DFT results

We ran HSE03 on ordered Al₀.₂₅In₀.₂₅Ga₀.₅As₀.₇₅Sb₀.₂₅ (Amm2, orthorhombic) and found that its unit cell volume is 413.3 Å³, its number of atoms in the cell is 16 and its volume per atom is 25.83 Å³.

When Cd₇S₂Se₂Te₃ (R3̄m, rhombohedral) is calculated with DFT (PBEsol), the unit cell volume (hexagonal axes) is 990.6 Å³ and the number of atoms in the cell is 42.

When BaRuTeO6 (P312) is calculated with DFT (PBEsol), the unit cell volume is 137.2 Å³ and the number of formula units Z is 1.

When Lu₂ThZrSb₂ (C2/m, monoclinic) is calculated with r²SCAN+rVV10, the unit cell volume (24 atoms) is 632.9 Å³.

When ZnLa₂PbO₆ (R3̄, rhombohedral) is calculated with MACE-MPA-0 (machine-learned potential), the unit cell volume (hexagonal axes) is 424.5 Å³ and the number of atoms in the cell is 30.

We ran PET-OMat-S (machine-learned potential) on Cr3Si-type V₃Ge and found that its unit cell volume is 108.1 Å³ and its number of formula units Z is 2.

We ran PET-MAD-S 1.6 (machine-learned potential) on ZnGeN₂ (R3m, rhombohedral) and found that its unit cell volume (hexagonal axes) is 138.2 Å³ and its number of formula units Z is 3.

When Ba₂ZrTiO₆ (P4/mmm, tetragonal) is calculated with DFT (PBEsol), the unit cell volume is 136.2 Å³ and the number of formula units Z is 1.

We ran OFR2 on Zr₄TiIn (P4/mmm, tetragonal) and found that its unit cell volume is 129.0 Å³ and its number of atoms in the cell is 6.

We ran DFT (r2SCAN) on WPd₂ (Immm, orthorhombic) and found that its unit cell volume (6 atoms) is 88.98 Å³.

We ran DFT (PBEsol) on CaCuRuSi₂ (I4̄m2, tetragonal) and found that its unit cell volume (10 atoms) is 160.1 Å³.

When TaCuAl (P4/nmm, tetragonal) is calculated with DFT (PBEsol), the unit cell volume is 90.77 Å³ and the number of atoms in the cell is 6.